Sr2N (R-3m) by r²SCAN+rVV10 → volume of the unit cell (hexagonal axes) 263.8 Å³, number of atoms in the cell 9
rhombohedral Mg4ZnSe5 (R3m) by r²SCAN+rVV10 → volume of the unit cell (hexagonal axes) 758.7 Å³, number of formula units Z 3
tetragonal SrNiRuGe2 (I-4m2) by r²SCAN → volume of the unit cell (Z = 2) 185.9 Å³
trigonal Hg5BeS3Se3 (P3m1) by PET-OMat-S (machine-learned potential) → volume of the unit cell (Z = 1) 319.0 Å³
tetragonal LiHg2In2 (I4/mmm) by r²SCAN+rVV10 → volume of the unit cell (Z = 2) 219.6 Å³, volume per atom 21.96 Å³
CaLuNO (Pmma) by r²SCAN+D4 → volume of the unit cell 127.4 Å³, number of atoms in the cell 8
trigonal ordered GaTe0.125Se0.875 (P3m1) by r²SCAN+D3(BJ) → volume of the unit cell (16 atoms) 404.8 Å³
orthorhombic Zn2Cd2Se2STe (Pmm2) by GGA-PBE → volume of the unit cell 216.3 Å³, number of formula units Z 1, volume per atom 27.04 Å³
monoclinic MgCd2Sc6Pb3 (C2/m) by mBEEF → volume of the unit cell (24 atoms) 549.3 Å³
monoclinic Ge2ZrTiO8 (P2) by MACE-MPA-0+D3(BJ) (machine-learned potential) → volume of the unit cell (12 atoms) 142.1 Å³
Cs3Ge2Br5Cl2 (I4/mmm) by r²SCAN+rVV10 → volume of the unit cell 838.3 Å³, number of formula units Z 2
AlInGa6As8 (I-42m) by DFT-LDA → volume of the unit cell (32 atoms) 728.1 Å³